Calculated properties

When Sn3PdLa2 (Cm) is calculated with r2SCAN, the bulk modulus is 69 GPa.
We ran r2SCAN on Pd4RhFe3 (Pmma) and found that its formation energy is -0.10 eV per atom.